Calculated properties

NdNi2Si2 (I4/mmm, no. 139), (101) surface, top layer Si, then Ni by r²SCAN -> direction-averaged surface stress (tensile positive) 1.3 N/m
Ca$_{8}$Rh$_{2}$In (C2) by r²SCAN -> E$_{f}$ -0.3 eV per atom
Y5In3S (P63/mcm) by r²SCAN -> number of 3p electrons per sulfur atom in filled states 4.6, mean energy of the filled sulfur 3p states measured from the Fermi level -4.77 eV
BaPbSe2 (I41/amd), carriers: both by HSE06 -> N$_{v}$*K* for holes (HSE06) 5.8, assured hole complexity factor calculated with the HSE06 hybrid functional 5.7, smallest HSE06 direct gap between the top two valence bands near the band edge 0.01 eV, HSE06 max(⟨m$_{e}$*⟩, ⟨m$_{h}$*⟩) 0.45 m_e
Ba2CdH6 (I4/mmm) by LDA -> m$_{e}$* 0.43 m_e
Ag$_{3}$Br$_{4}$Cl (Cm) by TM -> computed band-gap energy 0.0 eV
Dy$_{2}$Mn$_{3}$Co$_{7}$ (R3m) by r²SCAN -> E$_{f}$ -0.2 eV per atom
HfTiZnGa (I$\bar{4}$m2) by PET-MAD-S 1.6 (machine-learned potential) -> incompressibility 110 GPa
(110)-oriented Heusler MgNi$_{2}$In surface (Fm$\bar{3}$m), terminated by MgNi$_{2}$In over MgNi$_{2}$In by r²SCAN -> WF 4.3 eV
Sb$_{3}$AsS$_{6}$ (Pmn2$_{1}$) by DD-r2SCANH with spin-orbit coupling -> DD-r²SCANH direct–fundamental gap difference E$_{g}$,dir − E$_{g}$ 0.02 eV
Sc$_{6}$CoRh$_{2}$ (Fmmm) by r²SCAN -> Co-site V$_{zz}$ -1.10 ×10²¹ V/m², Co-site field-gradient asymmetry parameter 0.23, absolute value of eQV_zz/h at the cobalt nucleus 11.2 MHz, highest ν$_{NQR}$(Co) 2.38 MHz, Rh-site V$_{zz}$ -0.58 ×10²¹ V/m², Rh-site field-gradient asymmetry parameter 0.73
La$_{2}$Pt$_{6}$P (C2/m) by r²SCAN -> computed band-gap energy 0.0 eV
LaCuMg$_{2}$S$_{4}$ (Cmcm), electron transport by r2SCAN with spin–orbit coupling -> Seebeck coefficient (1e+18 cm⁻³ doping, 600 K) -503 μV/K, Seebeck coefficient (1e+19 cm⁻³ doping, 600 K) -308 μV/K, Seebeck coefficient (1e+20 cm⁻³ doping, 600 K) -132 μV/K, Seebeck coefficient (1e+21 cm⁻³ doping, 600 K) -39 μV/K
AgSiTeO$_{6}$ (C2/c) by r²SCAN -> modulus of elasticity in shear 55.0 GPa, modulus of elasticity 144 GPa, Poisson coefficient 0.31, volumetric mass density 5.84 g cm⁻³, bulk modulus B 112 GPa, Ranganathan–Ostoja-Starzewski anisotropy index 2.0
In$_{2}$O$_{2}$ClBr (Pmm2) by HSE06+D3 -> volumetric mass density 5.005 g cm⁻³, average nearest-neighbor distance 2.285 Å, unit-cell edge length a 3.581 Å, unit-cell parameter b 4.066 Å, c 8.590 Å, average distance from the In site to its first coordination shell 2.254 Å
ZrVP (Pnma) by r²SCAN -> computed band-gap energy 0.0 eV
YAl$_{3}$O$_{6}$ (C2/c) by r²SCAN -> bulk-to-shear modulus ratio 1.90, compressional wave velocity 8.38 km s⁻¹, transverse sound velocity 4.66 km s⁻¹, mean acoustic wave velocity 5.19 km s⁻¹, θ$_{D}$ 702 K, minimum lattice contribution to the thermal conductivity 2.0 W m⁻¹ K⁻¹
CsLiFeCl$_{4}$ (P$\bar{1}$) by HSE06 -> computed band-gap energy 3.9 eV
Hg$_{3}$CdS$_{4}$ (I$\bar{4}$2m), hole-type charge carriers by HSE06 with spin–orbit coupling -> Seebeck coefficient (1e+18 cm⁻³ doping, 600 K) 659 μV/K, Seebeck coefficient (1e+19 cm⁻³ doping, 600 K) 462 μV/K, Seebeck coefficient (1e+20 cm⁻³ doping, 600 K) 267 μV/K, Seebeck coefficient (1e+21 cm⁻³ doping, 600 K) 101 μV/K
Nb$_{2}$Fe$_{3}$Mo (R$\bar{3}$m) by GGA-PBEsol -> C$_{33}$ 421.8 GPa, C$_{44}$ 86.67 GPa, Poisson's ratio (Hill) 0.322, polycrystalline P-wave velocity 6.535 km s⁻¹, S-wave velocity of the polycrystalline material 3.349 km s⁻¹, Debye temperature derived from elastic moduli 470.2 K
hexagonal BN (0001) grown on PbSe (111) by r2SCAN+rVV10 -> work per unit area to separate the interface into two free surfaces 0.220 J/m^2, shortest interatomic distance across the interface 3.33 Å, potential step due to the interface dipole -0.240 eV
Na3AgSn2O6 (C2/m) by r2SCANh -> electronic dielectric constant 3.58, lowest optical phonon frequency at Γ 59 cm^-1, top of the phonon spectrum at Γ with the LO–TO correction applied 607 cm^-1
Cu$_{2}$MnSiS$_{3}$Se (Cm) by r²SCAN -> hole eff. mass (directional harmonic avg.) 0.525 m_e, G$_{H}$ 28.76 GPa, isotropic Young's modulus in the Voigt–Reuss–Hill (VRH) scheme 76.94 GPa, largest single-site spin moment (m$_{max}$) 4.345 μ_B, Poisson's ratio (Hill) 0.338, polycrystalline P-wave velocity 5.297 km s⁻¹
Na2MgB4N4H20 (I41/a) by r²SCAN -> energy above the ground-state hull 37 meV per atom, atomisation energy per atom 3.47 eV per atom, volumetric mass density 1.17 g cm⁻³
P$_{2}$Se$_{3}$ (P$\bar{3}$m1) by rev-vdW-DF2 -> G$_{H}$ 21.62 GPa, isotropic Young's modulus in the Voigt–Reuss–Hill (VRH) scheme 55.20 GPa, C$_{11}$ 120.8 GPa, C$_{12}$ 31.51 GPa, C$_{13}$ 15.69 GPa
K$_{4}$HBrCl$_{2}$ (P2/m) by r2SCAN+rVV10 -> absolute value of eQV_zz/h at the bromine nucleus 11.1 MHz, highest ν$_{NQR}$(Br) 5.56 MHz
Y5Al2Ge (I4/mcm) by r²SCAN -> volume dependence of the magnetic moment, ∂ln m/∂ln V -2.71, bulk modulus B 54.9 GPa
C$_{6}$H$_{8}$CdN$_{10}$S$_{2}$ (P2$_{1}$/c) by r2SCAN+rVV10 shifted to the HSE06 gap -> refractive index along c* at a wavelength of 589 nm 1.66, refractive index along the a axis at 589 nm 1.83, index of refraction along b at a wavelength of 589 nm 2.03
tetradymite (Bi2Te2S) (R-3m), electrons by r2SCAN with spin–orbit coupling (remark: The undoped crystal's own electrons and holes change the coefficient by 10 μV/K or more up to 10¹⁸ per cm³ at 300 K, up to 10¹⁹ at 600 K and up to 10¹⁹ at 900 K, and the second set's often at heavier doping and lower temperature too. Those values hang on the gap, and on giving electrons and holes the same relaxation time. r2SCAN usually makes a gap too narrow. HSE06 gives these bands a gap of 0.18 eV) -> Seebeck coefficient (1e+19 cm⁻³ doping, 600 K) -176 μV/K, Seebeck coefficient (1e+20 cm⁻³ doping, 600 K) -83 μV/K
A15 V$_{3}$Co by r²SCAN -> phonon energy at 50% accumulation of the 77 K electrical resistivity 25 meV
K2MnBr4Cl2 (C2/m) by r2SCAN+U+rVV10 -> E$_{f}$ -1.4 eV per atom
GdZrSb (I4/mmm) by r2SCAN+rVV10 -> mean net atomic charge of Gd from Bader analysis 1.30 e, mean net atomic charge of Zr from Bader analysis 0.60 e, mean net atomic charge of Sb from Bader analysis -1.89 e